Computed values

Within r2SCAN meta-GGA, tetragonal NbScBiO6 [P42nm] is found to have a Bi 6s PDOS at EF (states/eV/Bi atom) of 0.39, a Bi 6p PDOS at EF (states/eV/Bi atom) of 0.020, a Sc 3d PDOS at EF (states/eV/Sc atom) of 0.049, a Nb 4d PDOS at EF (states/eV/Nb atom) of 0.17 and an O 2p PDOS at EF (states/eV/O atom) of 0.15.